DFT results

formula; space group; theory; density-of-states mass of the electrons in HSE06 [mₑ]
InSiPS; P1; HSE06 with spin-orbit coupling where it matters, at 300 K; 0.84